AgPS3 (space group C2/m) by hybrid DFT (HSE06) → computed least direct gap 2.67 eV, computed band gap with spin-orbit coupling 2.33 eV
FrLuMo₂O₈ (space group P3̄m1) by r2SCAN+U → mean on site force constant (Fr) 26 N/m, mean on site force constant (Lu) 236 N/m, mean on site force constant (Mo) 1000 N/m, mean on site force constant (O) 259 N/m